DFT results

Calculations on AuCrF₇ (#1) with r2SCAN+U+rVV10 yield a largest atomic moment of 1.57 μB, a magnetisation of 0.00 T and a lead of parallel spins over the best other order of -20 meV per magnetic atom.
With r²SCAN, we obtain for La₇Ir₂Sn₂ (#44) a plasma frequency of 1.40 eV, a rms Fermi velocity of 1.54 ×10⁵ m/s, a resistivity times mean free path of 43.6 ×10⁻¹⁶ Ω m², a lowest plasma frequency of 1.12 eV, a highest plasma frequency of 1.72 eV and a resistivity times mean free path along best axis of 31.0 ×10⁻¹⁶ Ω m².
With r2SCAN + spin-orbit coupling, we obtain for electrons in Li2O (Fm-3m) a Seebeck coefficient at 300 K (doping 1e+18 per cm³) of -508 μV/K, a Seebeck coefficient at 300 K (doping 1e+19 per cm³) of -312 μV/K, a Seebeck coefficient at 300 K (doping 1e+20 per cm³) of -134 μV/K and a Seebeck coefficient at 300 K (doping 1e+21 per cm³) of -34 μV/K.
Calculations on CsCuNiCl6 (C2) with r2SCAN+U+rVV10 shifted to the HSE06 gap yield a refractive index at 589 nm (along b) of 0.87, a refractive index at 589 nm (at 36° from a) of 1.66 and a refractive index at 589 nm (at 42° from c) of 1.84.
When PbSe (Fm-3m) is measured, the refractive index is 4.624 (at 1060 nm) and the electronic permittivity is 24 (cubic). Calculations on B1 lead monoselenide with r2SCAN+rVV10 shifted to the HSE06 gap yield a refractive index at long wavelengths of 4.10, an electronic permittivity of 16.8, a refractive index at 589 nm of 5.34, an onset of direct absorption at 1 per μm of 0.94 eV, a theoretical onset above band gap of 0.21 eV and an onset of direct absorption at 10 per μm of 1.77 eV.
With r2SCAN+D3(BJ), we obtain for C₇H₃F₂P (#11) a volume of 13.0 Å³ per atom.
With HSE06, we obtain for a double perovskite Ca₂CrTaO₆(001) slab (2 O termination above CrTa, from the bulk band edges) a surface ionization energy of 6.32 eV.
Calculations on γ-eucryptite (LiAlSiO₄) with r²SCAN yield a largest shear thickness coupling k2 of 1.4 %, a largest clamped film e31f of 0.22 C/m² and a largest harvesting figure of 1.0 GPa.
Calculations on a film of tetragonal AuI(001) on tetragonal BaSe₃(100) with r2SCAN+rVV10 yield a work of separation of 0.23 J/m², a shortest distance across of 3.46 Å and an interface dipole of -0.35 eV.
Calculations on AlGeTe3 (P-31m) with HSE06 + spin-orbit coupling yield a undoped conductivity over relaxation time (a, 900 K) of 0.0022 ×10¹⁸ per Ω m s and a undoped conductivity over relaxation time (c, 900 K) of 0.00095 ×10¹⁸ per Ω m s.
Calculations on Tm6CoBi2 (P-62m) with r2SCAN+rVV10 yield a states at the Fermi level per eV per atom of its element (Tm 5d) of 0.56, a states at the Fermi level per eV per atom of its element (Co 3d) of 0.24, a states at the Fermi level per eV per atom of its element (Bi 6s) of 0.008 and a states at the Fermi level per eV per atom of its element (Bi 6p) of 0.073.
Calculations on MgScGaS4 (Imma) with r²SCAN yield an energy above hull of 37 meV/atom, a cohesive energy of 4.45 eV/atom and a density of 3.15 g/cm³.
With r²SCAN, we obtain for LaFeCo₂ (#166) an electrons per atom (filled shells, Co 3d) of 7.8 and a band centre from the Fermi level (filled shells, Co 3d) of -2.28 eV.
With GGA-PBEsol, we obtain for NbMnAl (#194) (antiferromagnetic order between adjacent (0001) planes) a volume of 14.3 Å³ per atom.
With r²SCAN, we obtain for a dilute Co solute in Ti4ON3 (Pm-3m) (remark: it replaces Ti; with a chemical potential of -1.0 eV for the replaced atom) a heat of solution from its element of 2.15 eV.
With r²SCAN, we obtain for La₂ScRh₄Si₃ (#115) an energy of formation of -1.08 eV per atom.